Simulation summary

We ran r2SCAN with spin–orbit coupling on RbYIn$_{2}$Cl$_{6}$ (space group R3, rhombohedral) and found that its spin splitting of the valence band is 0.00 meV, its magnitude of the conduction-band spin splitting is 61 meV and its conduction band spin splitting parameter α$_{c}$ is 0.35 eV Å.

When C$_{9}$H$_{14}$N$_{2}$O$_{6}$ (space group P2$_{1}$, monoclinic) is calculated with r2SCAN with spin–orbit coupling, the spin splitting of the valence band is 0.00 meV and the magnitude of the conduction-band spin splitting is 0.00 meV.

We ran r2SCAN with spin–orbit coupling on Fr$_{2}$HgSe (space group Fm$\bar{3}$m, cubic) and found that its spin splitting of the valence band is 0.00 meV, its valence-band spin-splitting coefficient α is 0.00 eV Å, its magnitude of the conduction-band spin splitting is 0.00 meV and its conduction band spin splitting parameter α$_{c}$ is 0.00 eV Å.

When C2H11N9O8 (space group Cc) is calculated with r2SCAN with spin–orbit coupling, the spin splitting of the valence band is 0.00 meV and the magnitude of the conduction-band spin splitting is 0.00 meV.